According to DFT (r2SCAN), interstitial C next to interstitial O in diamond cubic Si (Fd-3m) has a transition level above valence band (+1/0) of 0.18 eV. According to hybrid DFT (HSE06), Eu on the La site (Eu_La) in LaSiBO₅ (P3₁) has a transition level above valence band (0/-1) of 3.55 eV and a transition level below conduction band (0/-1) of 3.63 eV. According to r2SCAN with HSE06 band edges, Be on the B site (Be_B) in cubic boron nitride (remark: further charges may be stable) has a transition level above valence band (0/-1) of 0.62 eV and a transition level below conduction band (0/-1) of 5.18 eV. Experimentally, BN (cubic, F-43m) has a defect level above the valence band of 0.23 eV (for Be, acceptor, activation energy). Experimentally, BN (zinc blende, F-43m) has a defect level above the valence band of 0.3 eV (for Be, acceptor, activation energy, electrical measurements). At the DFT (r2SCAN) level, the S-Zr pair (S_O–Zr_Si) in alpha-quartz silica (P3₂21) shows a transition level above valence band (+1/0) of 1.41 eV and a transition level above valence band (0/-1) of 6.16 eV. According to hybrid DFT (HSE06), antisite N on the F sublattice (N_F) in SrCaNF (R3m) (remark: further charges may be stable) has a transition level above valence band (-1/-2) of 1.25 eV and a transition level below conduction band (-1/-2) of 1.60 eV. At the PBE0 level, Be on Al's site next to a vacancy of N in wurtzite AlN (P63mc) shows a transition level above valence band (+2/+1) of 1.96 eV, a transition level above valence band (+1/0) of 2.12 eV and a transition level above valence band (0/-1) of 5.48 eV. According to DD-RSH-CAM, interstitial H in yavapaiite-type BaGe(PO4)2 (C2/m) has a transition level above valence band (+1/-1) of 6.47 eV and a transition level below conduction band (+1/-1) of 2.62 eV. At the r2SCAN with HSE06 band edges level, an interstitial H atom (Hᵢ) in Ag₂ZnGeSe₄ (I4̄) shows a transition level above valence band (+1/-1) of 1.14 eV and a transition level below conduction band (+1/-1) of 0.12 eV. At the hybrid DFT (HSE06) level, W on the Sn site (W_Sn) in melt-quenched amorphous Sn₃₃.₃₃O₆₆.₆₇ (at.%) (site-averaged) (remark: this method failed its lab check; a learned potential made the glass; often metastable) shows a transition level above valence band (+2/+1) of 2.76 eV and a transition level below conduction band (+2/+1) of -0.50 eV. At the r2SCAN+rVV10 with HSE06 band edges level, antisite As on the Si sublattice (As_Si) in Ba₁₃Sn₈Si₆As₂₂ (I4̄2m) (Wyck. 4d, x/a = 0, y/b = 0.5, z/c = 0.25) shows a transition level above valence band (+1/0) of 0.90 eV, a transition level below conduction band (+1/0) of 0.28 eV, a transition level above valence band (0/-1) of 1.01 eV and a transition level below conduction band (0/-1) of 0.17 eV. At the hybrid DFT (HSE06) level, the As-Mn pair (As_N–Mn_Ga) in hexagonal gallium nitride shows a transition level above valence band (+2/+1) of 0.44 eV, a transition level below conduction band (+2/+1) of 2.75 eV, a transition level above valence band (+1/0) of 1.10 eV, a transition level below conduction band (+1/0) of 2.10 eV, a transition level above valence band (0/-1) of 2.48 eV and a transition level below conduction band (0/-1) of 0.71 eV. At the hybrid DFT (HSE06) level, Tm on the Ca site (Tm_Ca) in CaMgGe (Pnma) (remark: further charges may be stable; 4f levels left out) shows a transition level above valence band (+1/0) of 0.28 eV and a transition level below conduction band (+1/0) of 0.01 eV.